BLYP gives MgSi4 (I4/m) an atomic volume of 18 Å3/atom.

HSEsol gives BaPt3Ag2 (P6/mmm) a min. optical phonon freq. at Γ (imag. as negative) of 25.29 cm⁻¹.

r²SCAN gives Tm6UO12 (R-3) (temp. 600 K) a phonon thermal conductivity in the a direction inside one 100 nm grain of 1.9 W/(m·K), an intragrain lattice thermal conductivity along b for a grain size of 100 nm of 1.9 W/(m·K) and an intragranular κ_lat along the c axis (grain size 100 nm) of 2.5 W/(m·K).

r²SCAN predicts that InNb2O6 (C2/m) has a D_calc of 5.41 g/cm³, a decomposition energy ΔE_d (compound minus competing phases) of 109 meV per atom, a cohesive energy of 6.10 eV atom⁻¹ and a density of states at the Fermi level of 0.35 per eV per atom.

r2SCAN+rVV10 gives cubic TmAu (110) covered by fcc Pt (110), lattice match 4 a work of interfacial separation of 4.61 J/m², a minimum interfacial distance of 2.64 Å and a work function of Pt minus that of TmAu of 1.84 eV.

LDA predicts that VNi2 (I4/mmm) has a formation enthalpy of -0.2 eV atom⁻¹.

SCAN gives BeO (P42/mnm) (+1% biaxial strain in the (100) plane) an electron effective mass of 0.57 m₀.

r²SCAN gives MoO3 (Pna21) (at 300 K) a κ_lat (a axis) of 3.9 W/(m·K), a κ_ph ∥ b of 3.8 W/(m·K) and a lattice thermal conductivity κ_l in the c direction of 6.7 W/(m·K).

r²SCAN predicts that Ti3AlC2 (P63/mmc) has a root-mean-square displacement of Ti along one axis at 298 K of 0.052 Å, a root-mean-square displacement of Al along one axis at 298 K of 0.087 Å and a root-mean-square displacement of C along one axis at 298 K of 0.059 Å.

r²SCAN predicts that LiZnPO4 (Pna21) has a percent change in lattice parameter a per 1% change in volume of 0.32, an axial strain ε_b (%) at a volume strain of 1% of 0.33 and a linear strain along c (%) per 1% increase in volume of 0.36.

r²SCAN gives MgRuGe2 (Cmcm) an atomic volume of 16 Å3/atom.

r2SCAN+rVV10 shifted to the HSE06 gap predicts that MgSn2Br6 (C2/m) has a refractive index in the long-wavelength limit of 2.23, an ε_∞ of 4.96, a real part of the complex refractive index at 589 nm of 2.34, a birefringence Δn at long wavelengths of 0.085, a birefringence at a wavelength of 589 nm of 0.104 and an Abbe no. of 14.